HfCuGa in P-62m, No. 189 was studied in AM05, where its ΔH_f equals -0.4 eV atom⁻¹. Within r²SCAN+rVV10, LaIn2AlSe6 in C2/c is found to have a ΔH_f of -1.1 eV atom⁻¹. Within r²SCAN+U, MgMn5O8 in I-4m2, No. 119 is found to have a ΔH_f of -2.2 eV atom⁻¹. Within r²SCAN+U, BaCoIrO6 in P312, No. 149 is found to have a ΔH_f of -1.5 eV atom⁻¹. Within HSE06, a two-dimensional crystal of In2ZrSe3 in P21/m, No. 11 (1 ML) (remark: doubtful: it includes the strain energy of another functional's geometry) is found to have a ΔH_f of -0.9 eV atom⁻¹. Within vdW-DF2, strontium indate (SrIn2O4) in C2/m, No. 12 (remark: doubtful: it includes the strain energy of another functional's geometry) is found to have a ΔH_f of -2.0 eV atom⁻¹. tantalum nickel sulfide (Ta2NiS5) in Cmcm, No. 63 was studied in RPBE (remark: it relaxed far from the starting structure), where its ΔH_f equals -0.9 eV atom⁻¹. Within r²SCAN, FeBeSi in Fdd2 is found to have a ΔH_f of -0.3 eV atom⁻¹.